Computed values

| Crystal | Symmetry | experiment | Functional | Result |
|---|---|---|---|---|
| Zr4AuZnC2 | P-6m2 | - | DFT-r2SCAN | N(EF) including spin-orbit coupling 0.67 per eV per atom |
| Sc4Co3Ir | No. 47 | - | DFT-r2SCAN | N(EF) including spin-orbit coupling 0.25 per eV per atom; cohesive energy per atom with spin-orbit coupling (SOC) 5.05 eV per atom |
| AuRh2Te4 | No. 12 | - | DFT-r2SCAN | N(EF) including spin-orbit coupling 0.29 per eV per atom |
| Pu5Ir3 | No. 140 | - | DFT-r2SCAN | N(EF) including spin-orbit coupling 1.40 per eV per atom |
| YTa2Ga4 | I4/mmm | - | DFT-r2SCAN | N(EF) including spin-orbit coupling 0.36 per eV per atom |
| Mg8PtIn2 | Immm | - | DFT-r2SCAN | N(EF) including spin-orbit coupling 0.33 per eV per atom |
| Ti3Ta3Ir2 | No. 155 | - | DFT-r2SCAN | N(EF) including spin-orbit coupling 0.62 per eV per atom; cohesive energy per atom with spin-orbit coupling (SOC) 6.77 eV per atom |
| Ta4FeRu3 | No. 139 | - | DFT-r2SCAN | N(EF) including spin-orbit coupling 0.68 per eV per atom; cohesive energy per atom with spin-orbit coupling (SOC) 6.94 eV per atom |
| Th5GeSe4 | No. 71 | - | r2SCAN+rVV10 | N(EF) including spin-orbit coupling 0.63 per eV per atom |
| Ta (tantalum) | No. 223 | Ta (bcc, Im-3m): cohesive energy = 781 kJ/mol (heat of atomization at 298 K) | DFT-r2SCAN | N(EF) including spin-orbit coupling 0.50 per eV per atom; cohesive energy per atom with spin-orbit coupling (SOC) 7.50 eV per atom |
| Ti4SnC2Te | P-6m2 | - | DFT-r2SCAN | N(EF) including spin-orbit coupling 0.47 per eV per atom |
| LiAgSn2S4 | No. 42 | - | DFT-r2SCAN | N(EF) including spin-orbit coupling 0.11 per eV per atom |
| PtInGa3 | No. 11 | - | DFT-r2SCAN | N(EF) including spin-orbit coupling 0.27 per eV per atom |
| ScHf4N4 | I4/m | - | DFT-r2SCAN | N(EF) including spin-orbit coupling 0.31 per eV per atom; cohesive energy per atom with spin-orbit coupling (SOC) 7.00 eV per atom |
| SrAuGe3 | No. 107 | - | DFT-r2SCAN | N(EF) including spin-orbit coupling 0.25 per eV per atom |
| Ba2PdPtIn4 | Amm2 | - | DFT-r2SCAN | N(EF) including spin-orbit coupling 0.41 per eV per atom |